Simulation summary

PtCu2Ni4 (space group P-1) by r²SCAN → unit cell volume 80.88 Å³, number of atoms in the cell 7, volume per atom 11.55 Å³
NbWSe4 (space group Cmmm) by MACE-MPA-0 (machine-learned potential) → unit cell volume (12 atoms) 272.6 Å³